HSE06+BSE predicts that C2H8ClNOGe [P-1] (at a pressure of 3 GPa) has an Eb (lowest direct exciton) of 1.164 eV, a lowest optically allowed excitonic transition energy of 4.568 eV and a refractive index at λ = 589 nm from the Bethe–Salpeter equation of 1.840. PBEsol predicts that Rb2YbCl4 [I4/mmm] has an average volume per atom of 32.5 Å3/atom. r2SCAN+rVV10 predicts that La5BiS4 [C2/m] has a bulk resistivity times mean free path along the axis where the product is largest of 24.0 ×10⁻¹⁶ Ω m². r2SCAN predicts that NbV2Pd9 [P4/mmm] has a dNN(V–Pd) of 2.69 Å, a dNN(Nb–Pd) of 2.75 Å and a closest Pd–Pd contact distance of 2.75 Å. r2SCAN gives ScTiP2 [R-3m] a density of states at the Fermi energy of 0.54 per eV per atom. r2SCAN with HSE06 band edges gives the point defect V_Mg in diopside-type CaMgGe2O6 (remark: further charges may be stable) an emission FWHM at 300 K for electron capture in charge state -1 of 0.70 eV. r2SCAN+rVV10 predicts that C7H12N2O2 [P-1] has a single-crystal elastic constant C45 of -3.2 GPa, a single-crystal elastic constant C46 of -2.8 GPa and a single-crystal elastic constant C56 of 4.3 GPa. r2SCAN predicts that MgMo2Si2 [P4/mbm] has an imaginary part of the interband dielectric function at 0.5 eV of 5.5, an imaginary part of the interband dielectric function at 0.75 eV of 5.2, an imaginary part of the interband dielectric function at 1 eV of 11, an imaginary part of the interband dielectric function at 1.25 eV of 8.6, an imaginary part of the interband dielectric function at 1.5 eV of 8.9 and an imaginary part of the interband dielectric function at 2 eV of 28. r2SCAN predicts that Pt8Ga2Si [C2/m] has an E_f of -0.50 eV per atom. r2SCAN gives K4ScNp3O12 [Im-3m] an E_f of -2.96 eV per atom. PBEsol gives Hf6NiSb2 [P-62m] a net spin moment of 0.00 μB per atom. r2SCAN predicts that Sc3In2GaN6 [P2/m] has a S-wave velocity of the polycrystalline material of 4.574 km s⁻¹ and a θD from elastic constants of 667.0 K. r2SCAN predicts that BaY2GeN4 [Cmcm] (at 600 kelvin) has an a-axis lattice thermal conductivity of a single 100 nm grain of 3.7 W m-1 K-1, a κL along b in a single 100 nm grain of 2.2 W m-1 K-1 and a phonon thermal conductivity in the c direction inside one 100 nm grain of 2.5 W m-1 K-1. r2SCAN+rVV10 with HSE06 band edges predicts that monoclinic LuNbO4(110) on trigonal BaMg2Bi2(10-11) has a barrier height for holes going from LuNbO4 to BaMg2Bi2 of -4.81 eV and a barrier height for electrons going from BaMg2Bi2 to LuNbO4 of -0.181 eV. HSE06 predicts that Na2CeMgSe4 [P2/m] has a calculated minimum direct band gap of 1.89 eV, a calculated band gap in the presence of spin-orbit coupling of 1.71 eV and a calculated minimum direct band gap with spin-orbit coupling of 1.77 eV. r2SCAN gives RbHSeO4 (rubidium hydrogen selenate) [P1] an effective hole mass 24° away from the [110] direction of 37 m₀. r2SCAN predicts that Ca3CuAu [C2/m] has a shear modulus μ of 12.1 GPa, an E-modulus of 32.6 GPa, a transverse contraction ratio of 0.34, a mass density of 4.61 g/cm³, an inverse volume compressibility of 33.2 GPa and a universal anisotropy factor AU of 0.87. r2SCAN with HSE06 band edges predicts that the point defect Ti_Ge in Y4Ti3GeO14 [R-3m] (in the growth limit that most favours this defect) (remark: further charges may be stable) has an energy of formation for net charge +3 with the electron chemical potential at the VBM of -2.15 eV, an energy of formation for net charge +2 with the electron chemical potential at the VBM of -1.35 eV and an energy of formation for net charge 0 with the electron chemical potential at the VBM of 0.15 eV. r2SCAN predicts that PrTl3 [Pm-3m] has an imaginary part of the interband dielectric function at 3 eV of 11 and an imaginary part of the interband dielectric function at 5 eV of 4.8. r2SCAN gives Zr2Pd2AlBi [I-42d] a max. thickness-shear k² of 0.2 %, a maximum effective transverse piezoelectric coefficient e31,f of 0.17 C/m² and a maximum energy harvesting figure of merit of 0.14 GPa. r2SCAN gives PbBeF4 (lead fluoroberyllate) [I41/amd] a calculated E_gap of 6.17 eV. r2SCAN+U gives BaPuO2 [R-3m] a net spin moment of 0.00 μB per atom. r2SCAN+U gives MnSnO3 (manganese metastannate) [Pnma] a largest magnetic moment from the spin density integrated over an atomic sphere of 4.20 Bohr magnetons, a mean spin splitting ⟨ΔEs⟩ of the filled bands (topmost 1 eV) of 0.018 eV, an avg. spin splitting (CBM to CBM + 1 eV) of 0.002 eV and an energy of the most stable non-altermagnetic spin configuration with respect to the most stable altermagnetic one of 1.5 meV per magnetic atom. PBE0 gives Ga on Sn's site next to Ga on Sn's site in rutile SnO2 [P42/mnm] a trap level Et − Ev (0/-) of 1.03 eV and a trap level Et − Ev (-/2-) of 1.84 eV.